Calculated properties

AuRbBr3 [C2/m, No. 12] by r2SCAN and r2SCAN+rVV10 → static dielectric constant 14.8
Rh2O3(II)-type alumina, electrons by HSE06 with spin–orbit coupling → highest power factor over relaxation time (300 K) 2.5 ×10¹⁰ W/(m K² s), highest power factor over relaxation time (600 K) 7.1 ×10¹⁰ W/(m K² s), highest power factor over relaxation time (900 K) 13 ×10¹⁰ W/(m K² s)